Task: estimate the DFT (PBEsol) result for LuNbSe4 (C2/c).
Answer: volume of the unit cell (Z = 4) 557.6 Å³

Task: estimate the PET-MAD-S 1.6+D3(BJ) (machine-learned potential) result for Zr3S2Se4 (P-3m1).
Answer: volume of the unit cell (Z = 1) 220.2 Å³ and volume per atom 24.47 Å³

Q: What does DFT (PBEsol) give for Ag2HfAs2 (P-3m1)?
A: The volume of the unit cell (Z = 1) is 96.79 Å³.

Task: estimate the r2SCAN meta-GGA result for LuNi2 Laves phase (Fd-3m).
Answer: volume of the unit cell 343.4 Å³ and number of atoms in the cell 24

Task: estimate the PBE+D3 result for Al3P2As (Cm).
Answer: volume of the unit cell 514.2 Å³, number of formula units Z 4 and volume per atom 21.42 Å³

Q: What does r2SCAN+rVV10 give for Rb2AgNbS4 (Fddd)?
A: The volume of the unit cell (Z = 8) is 1850 Å³.

Q: What does PET-MAD-S 1.6 (machine-learned potential) give for PtSe (Fm-3m)?
A: The volume of the unit cell (8 atoms) is 146.5 Å³.

Q: What does r2SCAN meta-GGA give for Ni8HgCdZn5Al2 (I4mm)?
A: The volume of the unit cell (34 atoms) is 427.4 Å³.

Q: What does PW91 give for ZrLi (P4/nmm)?
A: The volume of the unit cell (Z = 2) is 86.28 Å³.

Task: estimate the DFT (PBEsol) result for WCr2 (Fd-3m).
Answer: volume of the unit cell (24 atoms) 305.2 Å³ and volume per atom 12.72 Å³

Q: What does DFT (PBEsol) give for YAg3Al2 (Cmmm)?
A: The volume of the unit cell is 222.4 Å³ and the number of atoms in the cell is 12.

Q: What does r2SCAN meta-GGA give for Ti2V2Ni (I4/mmm)?
A: The volume of the unit cell (Z = 2) is 140.3 Å³.